Computed values

Calculations on the magnesium cadmium zinc telluride Mg2CdZnTe4 in P-42m, #111 with SevenNet-0 (machine-learned potential) (remark: without LO-TO splitting) yield a top optical phonon of 251 cm-1.
Calculations on the strontium cobalt oxide SrCo6O11 in P63/mmc, #194 with r2SCAN+U yield a bulk modulus of 196 GPa.
Calculations on Pd5Bi2Se2 in C2/m with r2SCAN yield a nearest neighbours (Pd–Se) of 2.44 Å, a nearest neighbours (Pd–Pd) of 2.74 Å and a nearest neighbours (Pd–Bi) of 2.75 Å.
Calculations on electrons in BeZnSi2As4 in I-4 with r2SCAN + spin-orbit coupling yield a highest power factor over relaxation time (300 K) of 13 ×10¹⁰ W/(m K² s), a highest power factor over relaxation time (600 K) of 36 ×10¹⁰ W/(m K² s) and a highest power factor over relaxation time (900 K) of 74 ×10¹⁰ W/(m K² s).
Calculations on Ge3Si5 in R3m, #160 (under uniaxial strain of -0.8% in the [0001] direction) with HSE12s yield a lowest optical phonon at the zone centre (negative if imaginary) of 65.81 cm⁻¹.
With r2SCAN, we obtain for the barium tungsten molybdenum oxide Ba2WMoO8 in I-4, #82 (remark: signs depend on the cell's orientation) an electrons' part of the Pockels coefficient (r63) of 0.00 pm/V, an electrons' part of the Pockels coefficient (r13) of -0.03 pm/V, an electrons' part of the Pockels coefficient (r51) of -0.03 pm/V and an electrons' part of the Pockels coefficient (r41) of 0.00 pm/V.
With r2SCAN, we obtain for spinel CuAl5S8 a bulk over shear modulus of 1.93, a longitudinal sound speed of 7.35 km/s, a transverse sound speed of 4.07 km/s, a mean sound speed of 4.53 km/s, a Debye temperature of 518 K and a minimum lattice thermal conductivity of 1.3 W/(m K).
Calculations on the cesium cadmium palladium fluoride CsCdPdF6 in Imma, #74 with r2SCAN yield an electrons per atom (filled shells, F 2p) of 5.7 and a band centre from the valence band top (filled shells, F 2p) of -4.40 eV.
Calculations on Mg2Hg2Se3Te in P3m1, #156 (+2% (0001) biaxial strain, out-of-plane dimension fixed) with SevenNet-l3i5+D3(BJ) (machine-learned potential) (remark: without LO-TO splitting) yield a top optical phonon of 276 cm-1.
Calculations on a (100) slab of francium gold selenide FrAuSe in Cmcm, #63 (7.3 Å thick layer) with sX-LDA yield a surface electron affinity of 2.73 eV.
Calculations on CaInIrO6 in P-31c with r2SCAN yield a calculated band gap with spin-orbit coupling of 0.00 eV.
With SCAN, we obtain for the palladium aluminum silicide PdAl4Si in R-3m, #166 a calculated band gap of 0.00 eV.